- Sr4Hf3O10 (space group I4/mmm), electrons: HSE06 + spin-orbit coupling peak τ-scaled power factor σS²/τ at 300 K 4.5 ×10¹⁰ W/(m K² s), peak τ-scaled power factor σS²/τ at 600 K 15 ×10¹⁰ W/(m K² s), peak τ-scaled power factor σS²/τ at 900 K 32 ×10¹⁰ W/(m K² s)
- MgAl2Se4 (space group I-4), holes: HSE06 + spin-orbit coupling peak τ-scaled power factor σS²/τ at 300 K 17 ×10¹⁰ W/(m K² s), peak τ-scaled power factor σS²/τ at 600 K 34 ×10¹⁰ W/(m K² s), peak τ-scaled power factor σS²/τ at 900 K 41 ×10¹⁰ W/(m K² s)